Calculated properties

AgAlMnTe₃ (Cm, #8) | PBEsol+SOC (remark: not the ground state) | magnetic moment: 5.00 μB/formula unit
Ge₃Ni₃Y (P4/nmm, #129) | r2SCAN | magnetic moment: 0.00 μB/formula unit
Cu₆NiPt₅ (Immm, #71) | r2SCAN | magnetic moment: 1.13 μB/formula unit
Cu₂F₁₄MnTi₂ (Cm, #8) | PBE+U (remark: another spin order may be lower) | magnetic moment: 5.00 μB/formula unit
Cu₂HfO₄V (P4/mmm, #123) | LAK (remark: another spin order may be lower) | magnetic moment: 2.83 μB/formula unit
NiAuCu2 (R3m) | HSE06 (remark: another spin order may be lower) | magnetic moment: 0.98 μB/formula unit
BaSrGa2Se5 (P21/c) | r2SCAN | magnetic moment: 0.00 μB/formula unit
spinel Cr₂HgS₄ | SCAN | magnetic moment: 6.00 μB/formula unit
K₃S₃SbSe (R3c, #161) | r2SCAN+rVV10 | magnetic moment: 0.00 μB/formula unit
NaO₄SiY (Pnma, #62) | r2SCAN | magnetic moment: 0.00 μB/formula unit
AsBaHNi (P4/nmm, #129) | r2SCAN | magnetic moment: 0.00 μB/formula unit
AgFeO₄Se (P1, #1) | r2SCAN+U+rVV10 | magnetic moment: 0.00 μB/formula unit
CaPbTe₂ (P4/nmm, #129) | r2SCAN+rVV10 | magnetic moment: 0.00 μB/formula unit
Al₆AuDy₂Si₄ (R3̄m, #166) | PBE (remark: 4f moments left out) | magnetic moment: 0.00 μB/formula unit
Cu₃V (Pm3̄m, #221) | rSCAN (remark: another spin order may be lower) | magnetic moment: 3.33 μB/formula unit
B2 CoFe (Pm-3m) | HSE06 | magnetic moment: 4.98 μB/formula unit
AsS₃Sm₄ (C2/m, #12) | r2SCAN (remark: 4f moments left out) | magnetic moment: 0.00 μB/formula unit
CoFe₃MnSc (R3m, #160) | r2SCAN+rVV10 (remark: another spin order may be lower) | magnetic moment: 11.96 μB/formula unit
Co3Ni5Al4 (P3m1) | r2SCAN (remark: doubtful; another spin order may be lower) | magnetic moment: 5.08 μB/formula unit
As₂Co₂Mn (R3m, #160) | r2SCAN+rVV10 | magnetic moment: 5.42 μB/formula unit
O₆Rb (C2/c, #15) | r2SCAN | magnetic moment: 0.00 μB/formula unit
AuF₆NiRb (I4̄, #82) | r2SCAN+U | magnetic moment: 0.00 μB/formula unit
BiGaTl (P6₃/mmc, #194) | r2SCAN | magnetic moment: 0.00 μB/formula unit
O₁₂Pt₂Y₅ (C2/m, #12) | r2SCAN | magnetic moment: 1.00 μB/formula unit
GaIrLiNb (F4̄3m, #216) | PBE | magnetic moment: 0.00 μB/formula unit
Ta2WO7 (C2/m) | r2SCAN+rVV10 (remark: the magnetic order is undecided) | magnetic moment: 0.55 μB/formula unit
CsS₂Tb (R3̄m, #166) | SCAN+rVV10 (remark: other calculations of this phase find no net moment) | magnetic moment: 6.0 μB/formula unit
BaBiIn₂ (Cmcm, #63) | r2SCAN+rVV10 | magnetic moment: 0.00 μB/formula unit
Mn₃Zn (P4/mmm, #123) | r2SCAN | magnetic moment: 3.78 μB/formula unit
CuScSe2 (P3m1) | HSEsol | magnetic moment: 0.00 μB/formula unit
Fe₄Rh₃Ru (Im3̄m, #229) | r2SCAN | magnetic moment: 18.21 μB/formula unit
FeO₆Pb₂Ta (Fm3̄m, #225) | PBEsol (remark: another spin order may be lower) | magnetic moment: 4.97 μB/formula unit